Calculated properties

| crystal | symmetry | case | theory | remark | result |
|---|---|---|---|---|---|
| Pb3CdS4 | Imm2 | - | optB88-vdW | - | reciprocal of the direction-averaged inverse hole effective mass 0.279 m_0 |
| ordered Hf0.5Zr0.5O2 | P-4m2 | self-localized hole | r2SCAN | - | polaron stabilization energy 0.71 eV; Et − Ev 2.46 eV; strain energy of the distorted lattice 1.75 eV |
| Y2ScAu2 | P4/mbm | (101) facet, 11.8 Å film | N12 | - | E_vac − EF 2.93 eV |
| ordered HgSe0.125Te0.875 | P-42m | - | PBEsol | - | lowest ω_opt(Γ) (< 0 if imaginary) 16.41 cm-1; isotropic average of the lattice thermal conductivity tensor at 300 K 1.218 W/mK; phonon thermal conductivity perpendicular to the c-axis at 300 K 1.228 W/mK; κL along the c axis at 300 K 1.198 W/mK; average κL at 300 K (isotopically pure) 1.220 W/mK |
| Na3NiRh3S8 | R-3m | - | r2SCAN | - | DOS effective mass md* of the conduction band 1.6 m_0; effective density of states in the conduction band at 300 K 5.3e+19 per cm³; energy distance from the lowest conduction band to the next 0.47 eV; hole effective mass mp* 2.4 m_0; m*_DOS,h 5.9 m_0; 300 K effective density of valence-band states NV 3.6e+20 per cm³ |
| amorphous Si58Nb30Zr7Ti5 oxide | - | - | r2SCAN+rVV10 | a learned potential made the glass | mass density 3.21 g/cm^3 |
| W2Ru2Cu3Ni | Cm | - | r2SCAN | - | near-Fermi-level density of states (DOS, window half-width ≈ 0.4 eV) 0.703 states/eV per atom; energy relative to the ordered Fmmm structure -2.648 meV/atom |
| zinc-blende Ge0.5Si0.5 | F-43m | - | r2SCAN | - | energy above the hull (EAH) 13 meV/atom; E_coh per atom 4.26 eV/atom; ρ 3.92 g/cm^3 |
| Cu2CdGeTe3S | Cm | Dy on Cd's site, in the growth that favours it most | r2SCAN+rVV10 with HSE06 band edges | - | formation energy with the Fermi level at midgap 1.99 eV |
| double perovskite Sr2MnTeO6 | P2_1/c | - | r2SCAN+U | - | ΔEf -2.42 eV/atom |
| CaZn(SO4)2 | C2/m | site: Zn | an estimate of Ce³⁺'s light (r2SCAN+U ΔSCF and a learned potential's force constants, scaled to measurement) | - | estimated Eem (Ce³⁺, 5d→4f) 3.84 eV |
| ZnMoN2 | P6_3mc | (10-15) facet | r2SCAN+rVV10 | - | surface formation energy 2.52 J/m² |